DFT results

| Crystal | Space group | Case | Theory | E_form (EF at midgap) [eV] |
|---|---|---|---|---|
| chalcopyrite-type ZnGeP2 | - | Ge antisite on the Zn site, optimal growth conditions for forming the defect | r2SCAN with HSE06 band edges | 1.15 |
| Mg3ZnO4 (magnesium zinc oxide) | Cmmm | H interstitial, optimal growth conditions for forming the defect | r2SCAN with HSE06 band edges | 1.92 |
| Ba2GeSb4S10 | P42/mbc | Ge on Sb's site, site 8h at 0.13 0.41 0, in the growth that favours it most | r2SCAN+rVV10 with HSE06 band edges | 0.40 |
| SrCa8As6 (strontium calcium arsenide) | R-3 | Sr antisite on the Ca site, 6c position, (x, y, z) = (0, 0, 0.33), growth chemical potentials minimizing the defect's E_form | r2SCAN+rVV10 with HSE06 band edges | -0.08 |